With r2SCAN+rVV10, we obtain for orthorhombic ordered Mg0.5Hg0.5Te [Pmn21] a NN Mg–Te separation of 2.78 Å and a NN Hg–Te separation of 2.82 Å.
Calculations on hexagonal La2Co2Cl [P-6m2] with r2SCAN yield an absorptive part of the interband relative permittivity at 0.5 eV of 28, an absorptive part of the interband relative permittivity at 0.75 eV of 20, an absorptive part of the interband relative permittivity at 1 eV of 19, an absorptive part of the interband relative permittivity at 1.25 eV of 17, an absorptive part of the interband relative permittivity at 1.5 eV of 16 and an absorptive part of the interband relative permittivity at 2 eV of 18.